Calculated properties

With BEEF-vdW, we obtain for tetragonal Au3 Li4 Sb1 in I4/mmm a cell volume of 270.8 Å³ and a number of formula units Z of 2. With PET-OMat-S (machine-learned potential), we obtain for Co2Pt3 in Fmmm a cell volume (Z = 4) of 278.0 Å³ and a volume per atom of 13.90 Å³. With PET-OMAD-S (machine-learned potential), we obtain for hexagonal Ag1 In6 Pt1 in P-6m2 a conventional cell volume (Z = 1) of 182.8 Å³. Calculations on triclinic Ag1 Ge22 Mg1 O46 in P-1 with r²SCANh yield a conventional cell volume (70 atoms) of 676.9 Å³. With PBE+D3(BJ), we obtain for trigonal Ga3 In1 Se4 in P3m1 a unit cell volume (8 atoms) of 204.3 Å³. Calculations on orthorhombic As1 Bi1 Ga3 In1 Sb2 in Fmm2 with GGA-PBEsol yield a unit cell volume of 1867 Å³ and a number of atoms in the cell of 64. Calculations on monoclinic C4 Ge3 in C2/m with GGA-PBEsol yield a cell volume of 312.9 Å³ and a number of formula units Z of 4. Calculations on orthorhombic Hg4 S3 Se1 in Amm2 with PET-OMat-S (machine-learned potential) yield a unit cell volume of 446.7 Å³ and a number of atoms in the cell of 16. With r²SCAN, we obtain for trigonal Al4 Ca3 Si6 in P-3m1 a unit cell volume (13 atoms) of 273.5 Å³. Calculations on rhombohedral Na1 Te2 Y1 in R-3m with r²SCAN+rVV10 yield a conventional cell volume (hexagonal axes, Z = 3) of 375.6 Å³. With HSE, we obtain for zircon-type thorium germanate a unit cell volume of 343.2 Å³ and a number of atoms in the cell of 24. Calculations on trigonal C1 O2 Zr6 in P-31m with mBEEF yield a cell volume V of 144.9 Å³ and a number of formula units Z of 1. With r²SCAN+U, we obtain for Na4LiNi5O10 in C2/m a unit cell volume of 383.6 Å³, a number of formula units Z of 2 and a volume per atom of 9.590 Å³. Calculations on In4P2AsSb in P-4m2 with MACE-MPA-0 (machine-learned potential) yield a unit cell volume of 236.5 Å³ and a number of formula units Z of 1. Calculations on tellurobismuthite (bismuth telluride) with HSE06+D3 yield a cell volume (hexagonal axes, Z = 3) of 485.9 Å³ and a volume per atom of 32.39 Å³. Calculations on rhombohedral tungsten diboride in R-3m with HISS yield a volume of the unit cell (hexagonal axes, 9 atoms) of 84.23 Å³.